Computed values

Formula	Symmetry	Functional	Remark	Result
hexagonal TiRe4N3	#187	revTPSS	-	conventional cell volume 86.88 Å³; number of atoms in the cell 8
monoclinic K2Ce2MnSe6	#12	r2SCAN+rVV10	-	unit cell volume (22 atoms) 670.1 Å³
Rb2NpO5	P4/mmm	DFT (r2SCAN)	-	unit cell volume (Z = 1) 171.3 Å³
NaKCl2	P4/mmm	MACE-MPA-0 (machine-learned potential)	-	cell volume V (4 atoms) 114.2 Å³
trigonal AgCuBrI	#156	hybrid DFT (HSE06)	-	unit cell volume (Z = 1) 118.2 Å³
tetragonal Zr2VC3	#139	DFT (PBEsol)	-	unit cell volume (12 atoms) 138.0 Å³; volume per atom 11.50 Å³
hexagonal TiGa2	#191	DFT (PBE)	-	unit-cell volume (3 atoms) 48.20 Å³
tetragonal TaRhAu	#107	PET-OMAD-S (machine-learned potential)	-	cell volume V (6 atoms) 95.61 Å³; volume per atom 15.94 Å³
tetragonal ScZrZnCd	#139	DFT (r2SCAN)	-	cell volume 321.2 Å³; number of atoms in the cell 16
diamond (carbon)	-	DFT (r2SCAN)	-	cell volume (8 atoms) 45.13 Å³
hexagonal Y3CuSiS7	#173	DFT (r2SCAN)	-	unit cell volume (24 atoms) 482.6 Å³
rhombohedral ScInGaCrO6	#146	r2SCAN+rVV10	-	unit-cell volume (hexagonal axes) 324.8 Å³; number of formula units Z 3
rhombohedral Zr2B	#166	DFT (r2SCAN)	-	unit-cell volume (hexagonal axes) 306.4 Å³; number of atoms in the cell 18; volume per atom 17.02 Å³
hexagonal Er (erbium metal)	#194	DFT (PBEsol)	-	unit cell volume 61.31 Å³; number of atoms in the cell 2
hexagonal RbSrCO3F	#187	DFT (PBEsol)	-	unit cell volume 114.4 Å³; number of atoms in the cell 7; volume per atom 16.34 Å³
rhombohedral LaNiZnSi	#160	HSE12+SOC	-	cell volume (hexagonal axes, 12 atoms) 227.8 Å³
trigonal Pb2Os(CN)6	#147	r2SCAN+rVV10	-	cell volume V 248.2 Å³; number of atoms in the cell 15
LaYIrGa	Amm2	r2SCAN+SOC	-	volume of the conventional unit cell (Z = 2) 194.1 Å³
NiPd3Be	P4mm	DFT (r2SCAN)	-	unit cell volume (10 atoms) 126.0 Å³; volume per atom 12.60 Å³
LiAlHO	Cm	r2SCAN+rVV10	-	unit cell volume (Z = 36) 1382 Å³
triclinic Zr10Ni4Pt6In6Sb3Te	#1	DFT (r2SCAN)	-	unit cell volume (30 atoms) 621.9 Å³
PbMgSSe	Pmm2	DFT (PBE)	-	cell volume V 106.2 Å³; number of formula units Z 1
monoclinic SnCu3O4	#7	MACE-MPA-0 (machine-learned potential)	doubtful: it relaxed to a cell whose proportions differ from the given one's by over 8%	unit-cell volume 206.2 Å³; number of atoms in the cell 16; volume per atom 12.89 Å³
hexagonal RbCl (rubidium chloride)	#194	PBE+D3(BJ)	-	unit cell volume 180.3 Å³; number of atoms in the cell 4